SnCl3Br [Pmn21] / MACE-MPA-0+D3(BJ) (machine-learned potential) / conventional cell volume (10 atoms) 350.7 Å³
Ba3SrAsBiO [Imm2] / DFT (PBEsol) / unit cell volume (14 atoms) 459.1 Å³ / volume per atom 32.79 Å³
SrAu2GaAl [P4/nmm] / r2SCAN meta-GGA / cell volume 213.0 Å³ / number of atoms in the cell 10
ScBi3Se4Te2 [Cm] / PET-OMat-S+D3(BJ) (machine-learned potential) / unit cell volume 579.3 Å³ / number of formula units Z 2 / volume per atom 28.97 Å³
Mg2SeTe [P-4m2] / DFT (PBEsol) / conventional cell volume 118.2 Å³ / number of formula units Z 1
Mn3Al9Sn [P6_3/mmc] / r2SCAN meta-GGA / cell volume (26 atoms) 405.6 Å³ / volume per atom 15.60 Å³
La8AgSn2 [C2/m] / PET-MAD-S 1.6 (machine-learned potential) (remark: doubtful: it relaxed to a cell whose proportions differ from the given one's by over 8%) / unit cell volume (22 atoms) 697.9 Å³
PdHg4 [Im-3m] / r²SCAN+rVV10 / unit-cell volume 241.7 Å³ / number of formula units Z 2
pyrochlore Er2Ti2O7 / r²SCAN+U / unit-cell volume 1011 Å³ / number of atoms in the cell 88
CaPt2Si2 [I4/mmm] / r2SCAN meta-GGA / volume of the unit cell 174.1 Å³ / number of formula units Z 2
Sm2PtGe2 [C2/m] / r2SCAN meta-GGA / conventional cell volume 438.0 Å³ / number of formula units Z 4 / volume per atom 21.90 Å³
CsHS3 [P2_1] / r²SCAN+rVV10 / volume of the unit cell 266.5 Å³ / number of formula units Z 2
TiF3 [Pm-3m] / r2SCAN meta-GGA / cell volume V 59.84 Å³ / number of formula units Z 1
Sc3GaAlN5 [I4mm] / r2SCAN meta-GGA / cell volume V 210.0 Å³ / number of formula units Z 2
VNb [Pmm2] / BEEF-vdW / conventional cell volume 127.4 Å³ / number of formula units Z 4
CoZnTe2 [P-4m2] / DFT (PBEsol) / volume of the unit cell 101.8 Å³ / number of atoms in the cell 4 / volume per atom 25.45 Å³